Calculated properties

Sn4ZnSeTe4 (R3m) | r2SCAN | cell volume (hexagonal axes) 940.3 Å³ | number of formula units Z 3